Computed values

Compound & Symmetry & Case & Method & Volume [Å3/atom] \\
\hline
NiRhBi$_{6}$ & C2/m & - & r2SCAN & 28.1 \\
Ge$_{3}$Si & P3m1 & -1.5% biaxial strain in the (0001) plane & PET-OMat-S (machine-learned potential) & 22.3 \\